| formula | symmetry | method | result |
|---|---|---|---|
| Li4BN2(N3) | Cmmm | r2SCAN+rVV10 | magnetic moment per formula unit 0.00 μB |
| Fe8Co | R-3 | r²SCAN | total spin moment 23.01 μB/formula unit |
| CuMg31Ti7TaN32 | P1 | r2SCANh | total magnetic moment 0.00 μB per formula unit |
| aluminum monosulfide (AlS) | P6_3/mmc | optB86b-vdW | magnetic moment 0.00 μB per formula unit |